Calculated properties

PBE run on trigonal potassium aluminum molybdate [P-3m1, No. 164] finished: volume of the conventional unit cell (Z = 1) = 199.2 Å³
PBEsol run on Cu2HgPbS2Te2 [Fmm2] finished: volume of the unit cell (32 atoms) = 826.0 Å³
HSE06 run on monoclinic TlV4O8 [Cm, No. 8] finished: cell volume = 294.8 Å³, number of atoms in the cell = 26
SevenNet-0 (machine-learned potential) run on Cu4Ag5 [I4/mmm] finished: unit cell volume (Z = 2) = 276.2 Å³, volume per atom = 15.35 Å³
LDA run on MgCd2ZnS3Te [Pm] finished: cell volume = 192.6 Å³, number of atoms in the cell = 8, volume per atom = 24.07 Å³
r2SCAN run on cubic ordered Hg0.25Mg0.75Te [P-43m, No. 215] finished: unit-cell volume = 273.6 Å³, number of atoms in the cell = 8
r2SCAN+rVV10 run on C22H25NO5S [P1] finished: unit-cell volume = 493.6 Å³, number of formula units Z = 1, volume per atom = 9.140 Å³
r2SCAN+SOC run on zinc-blende cadmium telluride finished: unit-cell volume = 282.3 Å³, number of atoms in the cell = 8
r2SCAN+rVV10 run on orthorhombic In2Sn3Bi2 [Pnnm, No. 58] finished: volume of the unit cell = 400.0 Å³, number of atoms in the cell = 14
r2SCAN run on RbFeF4 [P4/mmm] finished: unit cell volume (6 atoms) = 96.63 Å³, volume per atom = 16.11 Å³
r2SCAN run on hexagonal ordered Mo0.5W0.5N2 [P-6m2, No. 187] finished: cell volume V (12 atoms) = 114.4 Å³, volume per atom = 9.531 Å³
r2SCAN run on monoclinic TaCo2B [P21/c, No. 14] finished: cell volume = 170.9 Å³, number of atoms in the cell = 16
MACE-MPA-0 (machine-learned potential) run on monoclinic Sc2FeSi2 [C2/m, No. 12] finished: cell volume = 322.3 Å³, number of formula units Z = 4, volume per atom = 16.12 Å³
r2SCAN+rVV10 run on monoclinic MgRu2Se5 [C2/m, No. 12] finished: unit cell volume (32 atoms) = 617.6 Å³
r2SCANh run on Na2TeO3 [Cc] finished: conventional cell volume (24 atoms) = 355.2 Å³
HISS run on hexagonal tungsten diarsenide [P6422, No. 181] finished: cell volume = 141.7 Å³, number of formula units Z = 3, volume per atom = 15.74 Å³